{"formula": "triclinic vanadium telluride (V2Te3)", "sg": "P-1", "xc": "DFT-r2SCAN", "magnetic moment [μB per formula unit]": 4.06}
{"formula": "Ni3Cu", "sg": "Cmmm", "xc": "DFT-PBEsol", "magnetic moment [μB per formula unit]": 1.54}
{"formula": "hexagonal Sr8ON3", "sg": "P63mc", "xc": "r2SCAN+rVV10", "magnetic moment [μB per formula unit]": 1.15}
{"formula": "monoclinic RbGe4Nb16Te16", "sg": "C2/m", "xc": "r2SCAN+rVV10", "magnetic moment [μB per formula unit]": 0.00}